DFT (r2SCAN) predicts that monoclinic Na<sub>2</sub>CrZr<sub>2</sub>Se<sub>6</sub> (sodium chromium zirconium selenide) (space group C2/m) has an average volume per atom of 24.5 Å³/atom.
DFT (r2SCAN) gives monoclinic Pd<sub>5</sub>P<sub>2</sub> (palladium phosphide) (space group C2/c) an enthalpy of formation of -0.49 eV/atom.
DFT (r2SCAN) gives tetragonal intermetallic YFe<sub>2</sub>Co<sub>2</sub> (space group I4/mmm) a calculated VBM–CBM gap of 0.00 eV.
DFT (r2SCAN) predicts that orthorhombic intermetallic Ba<sub>3</sub>Ir<sub>2</sub>Ga<sub>3</sub> (space group Cmcm) has an electron occupation of the 4p subshell per gallium atom of 2.4 and a centre of gravity of the occupied Ga 4p states with respect to the Fermi energy of -2.46 eV.